First-principles data

Crystal, Symmetry, Method, Result
Mo₂Se₃Te, P3m1, PET-OMat-S+D3(BJ) (machine-learned potential), volume of the unit cell 124.8 Å³; number of formula units Z 1
Cu2VBr5, I4/m, DFT-r2SCAN, volume of the unit cell 383.8 Å³; number of formula units Z 2
Te₃SeO₈, Ama2, MACE-MPA-0+D3(BJ) (machine-learned potential), volume of the unit cell 779.5 Å³; number of atoms in the cell 48
Sn2P2Se6, Pc, r2SCAN+rVV10, volume of the unit cell (20 atoms) 524.0 Å³
Mn24GeSi7O32F16, Cm, r2SCAN+U, volume of the unit cell (160 atoms) 1942 Å³
Al₃Rh₂, P3̄m1, PET-OMat-S (machine-learned potential), volume of the unit cell (5 atoms) 78.05 Å³
In₂Al₄P₃Bi₃, P3m1, DFT-PBEsol, volume of the unit cell 328.3 Å³; number of formula units Z 1
Pb₂GeMgTe₄, Cmmm, DFT-r2SCAN, volume of the unit cell (Z = 2) 499.3 Å³
bismuth niobate, I4₁/a, SevenNet-0 (machine-learned potential), volume of the unit cell 332.2 Å³; number of formula units Z 4; volume per atom 13.84 Å³
Rh₄V₃Ge₆, I4/mmm, DFT-PBE, volume of the unit cell (26 atoms) 405.3 Å³
PbSiAsSb, R3m, DFT (LDA), "volume of the unit cell (hexagonal axes, Z = 3) 379.2 Å³"
baddeleyite (zirconia), -, DFT (LDA), volume of the unit cell 136.3 Å³; number of formula units Z 4